Simulation summary

ZrCuGe (I4/mmm)
functional: r²SCAN
ΔHf: -0.6 eV/atom

LaIr₂Zn₃ (P6/mmm)
functional: r²SCAN
ΔHf: -0.6 eV/atom

Ti5GaSi2 (I4/mcm)
functional: r²SCAN
ΔHf: -0.7 eV/atom

ThC (C2/m)
functional: r²SCAN
ΔHf: -0.3 eV/atom
experimental value: ThC (cubic, Fm-3m): formation enthalpy = -125.5 kJ/mol (298 K)